First-principles data

At the DFT-r2SCAN level, rock salt TaC (Fm-3m) shows a tensile strain at the peak stress of 16 % and an ideal tensile strength along a cube axis of 43.0 GPa.
At the DFT-r2SCAN level, ErCr4Al8 (I4/mmm) shows a tensile strain at the peak stress of 28 % and an ideal tensile strength along c of 15.1 GPa.